Computed values

Q: What does r²SCAN+rVV10 shifted to the HSE06 gap give for C<sub>17</sub>H<sub>15</sub>N<sub>2</sub>O<sub>2</sub> (#9)?
A: The b-axis refractive index at 589 nm is 1.65, the index of refraction at 589 nm for light polarized 14° from the c-axis is 2.00 and the index of refraction at 13° to the a-axis for a wavelength of 589 nm is 2.35.

Q: What does r²SCAN shifted to the HSE06 gap give for KV5Se8 (Cm)?
A: The refractive index (589 nm, nearly ⊥ ab plane) is 2.86, the b-axis refractive index at 589 nm is 3.12 and the index of refraction at 5° to the a-axis for a wavelength of 589 nm is 3.20.